- Na2HgCdF6 (P21/c): r2SCAN energy above the convex hull 31 meV per atom, cohesive energy 3.28 eV/atom, ρ 5.48 g cm⁻³, formation energy E_f calculated with spin–orbit coupling (SOC) -2.375 eV/atom
- Rb2KPuO5 (Immm): r2SCAN energy above the convex hull 0.0 meV per atom, cohesive energy 4.44 eV/atom, ρ 5.14 g cm⁻³, formation energy E_f calculated with spin–orbit coupling (SOC) -2.309 eV/atom